Calculated properties

Task: estimate the r²SCAN+rVV10 result for hexagonal AlCo4La (P-6m2).
Answer: density of electronic states g(E) within roughly 0.4 eV on either side of the Fermi level 0.897 states/eV per atom, spin polarisation in the vicinity of the Fermi level -52.31 % and maximum spin magnetic moment on a single atom 1.820 μ_B

Task: estimate the rev-vdW-DF2 result for monoclinic InWO4 (P21/c) (-3.6% uniaxial strain along [100]).
Answer: density of electronic states g(E) within roughly 0.4 eV on either side of the Fermi level 0.404 states/eV per atom

Q: What does r2SCAN give for neutral v_Sc (site 2 of 2) in tetragonal TiSc4N5 (I4/mmm) (50-atom cell)?
A: The density of electronic states g(E) within roughly 0.4 eV on either side of the Fermi level is 0.093 states/eV per atom.

Q: What does PBEsol give for Nb_Mo in orthorhombic AlMoW2 (Ama2) (1 in 8)?
A: The density of electronic states g(E) within roughly 0.4 eV on either side of the Fermi level is 0.384 states/eV per atom.

Task: estimate the TM result for tetragonal Bi3Ca7O2 (I4/mmm) (on the lattice of Sr7Bi3O2).
Answer: density of electronic states g(E) within roughly 0.4 eV on either side of the Fermi level 0.498 states/eV per atom

Task: estimate the WC result for hexagonal CoLa (P63/mmc).
Answer: density of electronic states g(E) within roughly 0.4 eV on either side of the Fermi level 0.806 states/eV per atom, spin polarisation in the vicinity of the Fermi level -2.95 % and maximum spin magnetic moment on a single atom 0.698 μ_B

Task: estimate the optB88-vdW result for monoclinic InAgSc (Pm).
Answer: density of electronic states g(E) within roughly 0.4 eV on either side of the Fermi level 0.732 states/eV per atom

Q: What does r2SCAN give for tetragonal La2PoTe (P4/mmm)?
A: The density of electronic states g(E) within roughly 0.4 eV on either side of the Fermi level is 0.697 states/eV per atom and the excess enthalpy over a mechanical mixture of Fm-3m LaPo and Fm-3m LaTe is 7.558 meV atom⁻¹.

Task: estimate the rVV10 result for triclinic C6H3I2NTe3 (P-1).
Answer: density of electronic states g(E) within roughly 0.4 eV on either side of the Fermi level 0.137 states/eV per atom

Q: What does mBEEF give for hexagonal MoHf4N3 (P63/mmc)?
A: The density of electronic states g(E) within roughly 0.4 eV on either side of the Fermi level is 0.502 states/eV per atom.

Q: What does r2SCAN give for orthorhombic Ru12MoW3 (Pmm2)?
A: The density of electronic states g(E) within roughly 0.4 eV on either side of the Fermi level is 0.974 states/eV per atom.

Task: estimate the r2SCAN result for Mg2RhSn (P63/mmc) (remark: doubtful).
Answer: density of electronic states g(E) within roughly 0.4 eV on either side of the Fermi level 0.353 states/eV per atom